| formula | symmetry | case | theory | remark | result |
|---|---|---|---|---|---|
| tetragonal Pt₄GaGe | P4/mmm | - | r²SCAN | - | unscreened plasma energy of free electrons 5.97 eV; lowest plasmon 21.12 eV; plasmonic quality −ε1/ε2 at 633 nm 0.28; sunlight absorbed by an opaque piece 37 %; daylight through a 10 nm film 22 %; width of hyperbolic range 0.00 eV |
| monoclinic ZrO₂ | - | complex formed by Si on the Zr site and Y on the Zr site (Si_Zr–Y_Zr) | PBE0 | some electrons of Si_Zr–Y_Zr(-3) may be the host's own | transition level above valence band (-1/-3) 5.47 eV |
| orthorhombic In₃GaAs₂Sb₂ | Pmm2 | Te on the Sb site (Te_Sb), 1 in 8 | r2SCAN+D3(BJ)-ATM+SOC | doubtful: it includes the strain energy of another functional's geometry | substitution energy 0.04 eV |
| tetragonal CdBeSe₂ | P-4m2 | - | r2SCAN shifted to the HSE06 gap | - | refractive index at 589 nm (across c) 2.58; refractive index at 589 nm (along c) 2.65 |
| tetragonal Fe₃Co₄Al | P4/mmm | - | r2SCAN+DMFT at 600 K with a fixed double counting, paramagnetic | - | paramagnet's gap by DMFT 0.0 eV; largest instantaneous local moment along one axis by DMFT 2.73 μB; paramagnet's largest lasting local moment along one axis by DMFT 2.48 μB |
| EuCrTeO6 | P-31c | - | r²SCAN | - | rms displacement along one axis at 298 K (Eu) 0.074 Å; rms displacement along one axis at 298 K (Cr) 0.065 Å; rms displacement along one axis at 298 K (Te) 0.059 Å; rms displacement along one axis at 298 K (O) 0.082 Å |
| tetragonal TiNi₆Zn | P4/mmm | - | r²SCAN | - | mean Bader basin volume (Ti) 8.8 Å³; mean Bader basin volume (Ni) 11.7 Å³; mean Bader basin volume (Zn) 10.5 Å³ |
| hexagonal Y₄ZnN₃ | P6₃/mmc | - | r²SCAN | - | plasma frequency 2.90 eV; rms Fermi velocity 4.52 ×10⁵ m/s; resistivity times mean free path 29.4 ×10⁻¹⁶ Ω m²; lowest plasma frequency 1.07 eV; highest plasma frequency 3.48 eV; resistivity times mean free path along best axis 20.8 ×10⁻¹⁶ Ω m² |
| orthorhombic Y₂Au₈Ga | Immm | - | r²SCAN | - | field gradient Vzz (Y) -3.02 ×10²¹ V/m²; field gradient's asymmetry (Y) 0.91; field gradient Vzz (Ga) 13.6 ×10²¹ V/m²; field gradient's asymmetry (Ga) 0.34; quadrupole coupling size (Ga) 56.1 MHz; highest NQR line (Ga) 28.6 MHz |
| Fr2Rb2Se | R-3m | - | r²SCAN | - | formation energy -0.69 eV per atom |
| Y2MgSiO6 | P21/c | - | r2SCAN0 | - | calculated band gap 8.64 eV |
| tetragonal HfTiN₂(100) | I4₁/amd | - | r²SCAN | - | surface energy 1.54 J/m² |
| ScOBr on InSe | - | - | r2SCAN+rVV10 with HSE06 band edges | this method failed a lab check: barrier for holes | hole barrier from the lower sheet into the upper 1.64 eV |
| CaAuO2 | C2/m | - | PBEsol | - | long-wavelength refractive index (mean over directions) 2.836 |
| monoclinic AsSeS | C2/m | - | r2SCAN+rVV10 | - | mean Bader basin volume (As) 18.4 Å³; mean Bader basin volume (Se) 26.0 Å³; mean Bader basin volume (S) 23.6 Å³ |
| triclinic Na₂AsPS₄ | P1 | +2% uniaxial strain along [001] | PBEsol | - | calculated smallest direct gap 1.469 eV |